First-principles data

At the r2SCAN+rVV10 level, Cd5TeS4 (P3m1) shows a mean Bader charge (Cd) of 0.87 e, a mean Bader charge (Te) of -0.61 e and a mean Bader charge (S) of -0.94 e.